{"compound": "PtSb2S4", "space_group": "P-3m1", "method": "r²SCAN+rVV10", "formation energy [eV per atom]": -0.16}
{"compound": "Rh7Y4Ge6", "space_group": "Im-3m, no. 229", "method": "revTPSS", "magnetic moment [Bohr magnetons per atom]": 0.00}
{"compound": "AlWMn2", "space_group": "Fm-3m, no. 225", "method": "r²SCAN with spin–orbit coupling", "local orbital moment on Mn for spin quantisation along the a axis [Bohr magnetons]": 0.019, "local orbital moment on W for spin quantisation along the a axis [Bohr magnetons]": -0.029}
{"compound": "CsRb2ScCl6", "space_group": "P21/c", "method": "r²SCAN+rVV10", "formation energy [eV per atom]": -2.43}